## orthorhombic GeAsSe(001) covered by scheelite CaWO4(001)
r2SCAN+rVV10 with HSE06 band edges results
E_v(CaWO4) - E_v(GeAsSe): -2.27 eV
E_c(CaWO4) - E_c(GeAsSe): 1.04 eV